Within r2SCANh, D03-ordered Fe3Al is found to have a spin moment at the Fe site of 2.97 μB. In the lab, Fe3Al (Fm-3m) shows an ordered moment of 2.14 μB (for Fe, Fe I site).
SrGaSn3 (C2/m) was studied in DFT (r2SCAN), where its ΔEf equals -0.27 eV/atom.
A (01-12)-oriented surface of Pt9Ag17Sb (R3m) was studied in DFT (r2SCAN), where its surface energy per unit area equals 1.22 J m-2.
Within DFT (PBEsol), PbPtO4 (I41md) (remark: without LO-TO splitting) is found to have a maximum zone-center phonon frequency (no LO-TO splitting) of 719 cm-1.
Fe3Rh2Ir4 (C2/m) was studied in DFT (r2SCAN), where its worst-axis resistivity scaling figure of merit ρ0 × λ equals 25.3 ×10⁻¹⁶ Ω m².
A (11-20)-oriented surface of ScZrP2 (R-3m) (film thickness 3.7 Å) was studied in DFT (r2SCAN), where its mean distance to the closest neighbouring atom equals 2.492 angstrom, its z_max − z_min of the slab's atomic positions equals 2.166 angstrom and its min. internuclear distance equals 2.483 angstrom.
Within r2SCAN shifted to the HSE06 gap, Y4Ti2Nb2O15 (Imm2) is found to have a long-wavelength refractive index of 2.22, a clamped-ion dielectric permittivity ε(∞) of 4.94, a refractive index n (λ = 589 nm) of 2.29, a Δn(λ → ∞) of 0.060, a birefringence Δn at 589 nm of 0.073 and a νd of 25.
Within TM, ScGe2 (Cmcm) (-0.8% biaxial strain parallel to (001)) is found to have a N(E) within ~0.2 eV of EF of 0.383 states/eV per atom.
Within DFT (r2SCAN), a (0001)-oriented surface of Ti3Au2N2 (P-3m1) is found to have a r2SCAN E_ads(H2O, molecular) of -0.26 eV.
Within DFT (r2SCAN), a vacancy on the O sublattice complexed with an interstitial H atom (V_O–H_i) in B4 ZnO is found to have a binding energy Eb (positive = bound) for (V_O-H_i)^{+3} formed from V_O^{+2} + H_i^{+1} of -0.63 eV.
K5CdF8 (I-4) was studied in DFT (r2SCAN), where its bare plasma frequency ωpl equals 0.43 eV, its RMS Fermi velocity equals 0.33 ×10⁵ m/s, its product of electrical resistivity ρ and carrier mean free path λ equals 92.8 ×10⁻¹⁶ Ω m², its ωp,min equals 0.18 eV, its plasma frequency along the direction where it is highest equals 0.51 eV and its resistivity × MFP along the best axis equals 66.9 ×10⁻¹⁶ Ω m².
Within a learned potential, on a structure that the potential relaxed and DFT didn't, CaLa3Cu3IO12 (R-3c) is found to have an equilibrium volume V0 from ML force field relaxation only (no DFT relaxation) of 12.24 Å3/atom, a MLIP formation energy (MLIP-relaxed structure, no DFT relaxation) of -2.083 eV/atom and a MLIP energy above competing phases (MLIP-relaxed structure, no DFT relaxation) of 99 meV/atom.
Within DFT (r2SCAN), Er2CdS4 spinel is found to have an rms vibrational amplitude of erbium along a single axis at T = 0 K of 0.036 angstrom, an rms vibrational amplitude of cadmium along a single axis at T = 0 K of 0.043 angstrom and an rms vibrational amplitude of sulfur along a single axis at T = 0 K of 0.051 angstrom.
an Im-3m Cr(110)/F-43m InAs(110) junction was studied in r2SCAN+rVV10 (remark: this method failed a lab check: work of separation), where its interfacial work of separation equals 2.30 J m-2.
Within r2SCAN+rVV10, LaPrI6 (Amm2) is found to have a ΔEf of -1.72 eV/atom.
Within DFT (r2SCAN), Nb2MoIr (P4/mmm) is found to have a position of the reflectivity dip of 390 nm and a dip reflectivity R_dip of 55 %.
Within DFT (r2SCAN), Ca2Zn5Ge (Cmcm) is found to have a bare plasma frequency ωpl of 3.72 eV, an RMS Fermi velocity of 4.53 ×10⁵ m/s, a product of electrical resistivity ρ and carrier mean free path λ of 17.2 ×10⁻¹⁶ Ω m², an ωp,min of 3.10 eV, a plasma frequency along the direction where it is highest of 4.19 eV and a resistivity × MFP along the best axis of 14.8 ×10⁻¹⁶ Ω m².
A substitutional Cr impurity at the Cu site (Cr_Cu) in Cu2HgSiTeS3 (Cm) was studied in r2SCAN with HSE06 band edges, where its unpaired electron count at charge +1 equals 4, its unpaired electron count at charge 0 equals 5 and its unpaired electron count at charge -1 equals 4.
Sr2(NO3)(OH)3 (P-62m) was studied in hybrid DFT (HSE06), where its calculated E_gap equals 4.74 eV.
Within Boltzmann equation in r2SCAN+U, with V's mass set to 180, Ca2VO3 (P-3m1) (temperature: 300, mass of: V, mass: 180.0) (remark: without scattering by spins) is found to have a r2SCAN+U Boltzmann-transport lattice thermal conductivity κ_lat at room temperature, averaged over x, y and z, with the mass of one element artificially changed of 16.97 W/(m K), a lattice thermal conductivity along the most conductive direction at room temperature from the Boltzmann transport equation (r2SCAN+U, atomic mass of one element changed) of 19.16 W/(m K), a r2SCAN+U BTE phonon thermal conductivity κph in the direction of poorest heat conduction at room temperature, with one element's atomic mass changed of 12.57 W/(m K), a κL,max/κL,min at room temperature with the mass of one element modified (r²SCAN+U, BTE) of 1.52, an average isotopically pure lattice thermal conductivity at room temperature (BTE, r2SCAN+U, atomic mass of one element modified) of 17.45 W/(m K) and an a-axis phonon thermal conductivity κph at room temperature (Boltzmann transport, r2SCAN with Hubbard U, one element's mass artificially changed) of 19.16 W/(m K).
Within r2SCAN+rVV10, NiBi2 (P-3m1) is found to have an energy of exfoliation of 46.5 meV Å⁻², an exfoliation energy of 211 meV/atom, a monolayer density of states at the Fermi level of 0.76 per eV per atom, a work function of the layer of 4.04 eV and a monolayer thickness t (top to bottom atomic plane) of 2.44 angstrom.
Within r2SCAN+rVV10 with HSE06 band edges, a substitutional N impurity at the Se site (N_Se) in ordered Mg0.5Cd0.5Se (P3m1) (1b position, fractional coordinates 1/3, 2/3, 0.11) is found to have a (+3/+2) level relative to the valence band maximum of 0.05 eV, a (+3/+2) level's depth below the conduction band minimum of 2.31 eV, a (0/−1) level relative to the valence band maximum of 0.37 eV and a (0/−1) level's depth below the conduction band minimum of 1.99 eV.
Within DFT (r2SCAN), LuAlO3 (Imma) is found to have a ΔE(VB1–VB2) of 0.16 eV.
Within DFT (r2SCAN), La3Cu4Zn4 (Immm) is found to have an electronic density of states at the Fermi level N(EF) of 0.64 per eV per atom.